DFT results

optPBE-vdW run on Zn3CdSe3Te (space group P3m1) finished: unit cell volume = 215.2 Å³, number of formula units Z = 1, volume per atom = 26.89 Å³
r2SCAN run on Cu3W (space group P6_3/mmc) finished: cell volume V (Z = 2) = 100.7 Å³
r2SCAN run on Mn (space group P6_3/mmc) finished: volume of the unit cell (12 atoms) = 161.8 Å³
r2SCAN run on CrB-type ScSi (space group Cmcm) finished: unit cell volume = 144.6 Å³, number of formula units Z = 4
r2SCAN+D3(BJ) run on Y3Ge2 (space group P4/mbm) finished: cell volume V = 241.2 Å³, number of atoms in the cell = 10, volume per atom = 24.12 Å³
PBE run on delta-Al3Ni2 finished: cell volume (5 atoms) = 69.40 Å³
SevenNet-0 (machine-learned potential) run on GaFe2Y2 (space group Immm) (remark: doubtful: it relaxed to a cell whose proportions differ from the given one's by over 8%) finished: cell volume V = 185.8 Å³, number of atoms in the cell = 10
r2SCAN+U+rVV10 run on MnLiSBr (space group Pmn2_1) finished: cell volume V (Z = 2) = 186.2 Å³
r2SCAN run on Sr3MnGe2O9 (space group P-3m1) finished: cell volume V = 164.8 Å³, number of atoms in the cell = 15
r2SCAN run on TlLiKSb (space group R3m) finished: cell volume (hexagonal axes) = 387.6 Å³, number of formula units Z = 3, volume per atom = 32.30 Å³
SevenNet-l3i5 (machine-learned potential) run on ilmenite-type MgSiO3 finished: conventional cell volume (hexagonal axes, Z = 6) = 271.8 Å³
r2SCAN run on AgVWO6 (space group Cc) finished: unit cell volume = 536.4 Å³, number of atoms in the cell = 36, volume per atom = 14.90 Å³